Simulation summary

r2SCAN+rVV10 run on SAt2O6 (space group C2/c, monoclinic) finished: calculated minimum direct band gap = 2.19 eV, calculated Eg (with SOC) = 1.98 eV, calculated smallest direct gap including spin–orbit coupling (SOC) = 1.99 eV
DD-RSH-CAM with spin-orbit coupling run on chernovite-(Y) (YAsO4), r2SCAN-optimized structure finished: calculated minimum direct band gap = 8.15 eV
r2SCAN+U run on Pt2TiO4 (space group I41/amd, tetragonal) finished: calculated minimum direct band gap = 0.37 eV
HSE run on Be3ScN3 (space group P63/mmc, hexagonal) finished: calculated minimum direct band gap = 3.61 eV